compound & symmetry & system & functional & remark & result \\
\hline
monoclinic niobium ditelluride & C2/m & - & optB86b-vdW & - & formation energy -0.5 eV/atom \\
C8H6AgN3O2 & P2_1/c & - & r2SCAN+rVV10 & - & energy above hull (E_hull) 289 meV atom⁻¹; atomisation energy per atom 5.06 eV/atom; density 2.35 g/cc \\
Tl2CuRhF6 & Fm-3m & - & r²SCAN & - & Tl 6s electron count per atom (filled states) 1.9; occupied Tl 6s band centre relative to the VBM -3.84 eV; Tl 6p electron count per atom (filled states) 0.4; occupied Tl 6p band centre relative to the VBM -5.61 eV; Cu 3d electron count per atom (filled states) 9.6; occupied Cu 3d band centre relative to the VBM -0.62 eV \\
YPt2Au3 & Imm2 & - & r²SCAN & - & DOS at the Fermi level (SOC included) 0.27 per eV per atom \\
Al2SiO & I-42d & (110)-oriented surface, SiO termination above Al and, on the other side, Al termination above Al & r²SCAN & - & average surface energy of the two slab faces 0.72 J m-2; mean direction-averaged surface stress (tensile positive) -0.1 N/m \\
VNiPt & Pmmm & - & r²SCAN & - & nearest-neighbour Ni–Ni distance 2.44 angstrom; minimum vanadium–nickel bond distance d_min 2.55 angstrom; minimum vanadium–platinum bond distance d_min 2.61 angstrom \\
C7H3N2O6Rb & C2/c & - & r²SCAN & - & electronic band gap at the r2SCAN level without SOC 1.96 eV \\
AlPTe2Se2 & P1 & - & GGA-PBEsol & without LO-TO splitting & ω_max(Γ) 388 cm^-1 \\
LiCo5S8 & F-43m & - & r²SCAN & - & minimum cobalt–sulfur bond distance d_min 2.22 angstrom; minimum lithium–sulfur bond distance d_min 2.31 angstrom \\
Cs2ZrBr3Cl3 & P1 & - & rMGGAC & doubtful & hole conductivity effective mass (directional harmonic mean) 2.188 m_0 \\
Y3PdZn3Ge2 & P-62m & - & r²SCAN & - & reflectance at 450 nm 50 %; reflectance at 550 nm 47 %; reflectance at 633 nm 49 %; reflectance at 650 nm 49 % \\
AgCuGa2O4 & P-6m2 & interstitial O & r2SCAN with HSE06 band edges & - & zero-phonon line for electron capture in charge state +1 0.92 eV; E_rel (e⁻ capture at q = +1) 0.27 eV; mean phonon energy E_ph for capture of an electron by the +1 charge state 77 meV; lower limit of the Huang-Rhys parameter for electron capture at q = +1 3.5; classical energy barrier to non-radiative electron capture by the defect in charge state +1 0.39 eV; luminescence peak if a centre of charge +1 captures an electron radiatively 0.65 eV \\